Simulation summary

Within DFT-HSE06, antisite Al on the As sublattice in monoclinic Ca3Al2As4 (C2/c) (8f (0.11, 0.33, 0.48)) is found to have a double acceptor level (-2/-1) above Ev of 1.17 eV and a double acceptor level (-2/-1) below Ec of 0.56 eV.

Within r2SCAN+U, monoclinic Bi2MnF11 (C2/c) is found to have a density of electronic states at εF of 0.12 per eV per atom.

Within r2SCAN+U, trigonal BaInMoF6 (P-3) (remark: Some of its fitted couplings may be false, so none of these values can be relied on) is found to have a Néel point of 0.92 K, a mean-field transition temperature TMF of 1.1 K, a Curie–Weiss θ of -0.28 K, a width of the magnon spectrum of 0.23 meV, a spin-wave velocity vsw (maximum) of 0.091 km/s and a magnon velocity (minimum) of 0.08 km/s.

Within DFT-HSE06, V4NiZn (P4/mmm) is found to have an average DOS within approximately ±0.2 eV of the Fermi level of 0.637 states/eV per atom.

Within DFT-r2SCAN, tetragonal TaNb14In (P4/mmm) is found to have an absorptive part of the interband relative permittivity at 3 eV of 18 and an absorptive part of the interband relative permittivity at 5 eV of 17.

La5Ge3N (P4/ncc) was studied in DFT-PBEsol, where its E_f equals -0.9 eV/atom.

orthorhombic Pd2Se3 (Cmcm) was studied in r2SCAN+rVV10 (remark: without LO-TO splitting), where its highest phonon wavenumber at q = 0 (without LO–TO splitting) equals 262 cm⁻¹.

trigonal Na3Sc2TiSe6 (P-3m1) (double counting: fixed, bands: pbesol, kelvin: 600) was studied in PBEsol+DMFT at 600 K with a fixed double counting, paramagnetic, where its DMFT bandgap Eg in the PM phase equals 0.0 eV, its correlation-induced mass enhancement calculated with DMFT equals 1.99, its DMFT electronic specific heat coefficient per formula unit equals 27.2 mJ/(mol K²), its largest long-time local moment (z component, paramagnetic DMFT) equals 0.75 μ_B and its largest DMFT instantaneous on-site magnetic moment (z component) equals 1.58 μ_B.